Computed values

crystal & space group & theory & result \\
\hline
MoPd5Si4 & P4/mmm & PBEsol & unit-cell volume (10 atoms) 139.2 Å³ \\
AcNi$_2$Al$_5$ & Immm, No. 71 & r2SCAN & unit-cell volume (16 atoms) 282.1 Å³; volume per atom 17.63 Å³ \\
La3Ga4Cl & I4/mcm & r2SCAN & unit-cell volume 767.4 Å³; number of formula units Z 4 \\
Li3H3As2 & Pm & PBEsol & unit-cell volume 122.1 Å³; number of atoms in the cell 8 \\
AsAl$_3$N$_2$P$_2$ & P3m1, No. 156 & PET-OMat-S (machine-learned potential) & unit-cell volume (Z = 1) 128.8 Å³; volume per atom 16.10 Å³ \\
Ta$_7$Mo & Pmmm, No. 47 & MACE-MPA-0 (machine-learned potential) & unit-cell volume (Z = 1) 143.0 Å³ \\
In$_4$SbAs$_3$ & P$\bar{4}$3m, No. 215 & GFN1-xTB (tight binding) & unit-cell volume (8 atoms) 237.9 Å³ \\
Ba2TiO4 & I4/mmm & rigid-ion Morse (force field) & unit-cell volume 214.3 Å³; number of atoms in the cell 14 \\
Nb$_8$Pd & Fmmm, No. 69 & SCAN+rVV10 & unit-cell volume (Z = 4) 624.5 Å³ \\
CsCuS$_6$ & P$\bar{1}$, No. 2 & vdW-DF2 & unit-cell volume 904.3 Å³; number of formula units Z 4; volume per atom 28.26 Å³ \\
LiRh$_3$B & Pm$\bar{3}$m, No. 221 & r2SCAN & unit-cell volume 66.05 Å³; number of formula units Z 1 \\
MnMgC$_2$O$_6$ & R$\bar{3}$, No. 148 & LDA+U & unit-cell volume (hexagonal axes, Z = 3) 280.2 Å³ \\
KAsSeS & Pm, No. 6 & rev-vdW-DF2 & unit-cell volume 118.9 Å³; number of atoms in the cell 4 \\
Na2VBr2Cl2 & Cmmm & r2SCAN+U+rVV10 & unit-cell volume (Z = 2) 344.8 Å³ \\
Ba$_3$RhIn$_3$ & C2/m, No. 12 & r2SCAN & unit-cell volume 969.1 Å³; number of formula units Z 4 \\
HfNb$_6$P$_4$ & P$\bar{6}$m2, No. 187 & PBEsol & unit-cell volume (11 atoms) 175.6 Å³ \\
titanium dioxide & Fd$\bar{3}$m, No. 227 & Buckingham (force field) & unit-cell volume (24 atoms) 611.9 Å³; volume per atom 25.49 Å³ \\
Zr$_4$OsRu$_3$Fe$_4$Sn$_4$ & P$\bar{4}$3m, No. 215 & HSE06 & unit-cell volume (Z = 1) 251.4 Å³ \\
ScNiSn & Pnma, No. 62 & r2SCAN & unit-cell volume 215.9 Å³; number of formula units Z 4; volume per atom 17.99 Å³ \\
cubic GeTe & Fm-3m & rev-vdW-DF2 & unit-cell volume 216.1 Å³; number of formula units Z 4 \\
Re$_4$CoNiSn$_6$ & Immm, No. 71 & vdW-DF-C09 & unit-cell volume (24 atoms) 465.7 Å³; volume per atom 19.40 Å³ \\
ZrBeC & P$\bar{6}$m2, No. 187 & r2SCAN & unit-cell volume 31.23 Å³; number of atoms in the cell 3 \\
stannite CZTSe & - & r2SCAN+rVV10 & unit-cell volume 364.3 Å³; number of formula units Z 2; volume per atom 22.77 Å³ \\
Mg2Hg2Se3Te & P3m1 & r2SCAN+rVV10 & unit-cell volume 233.4 Å³; number of formula units Z 1 \\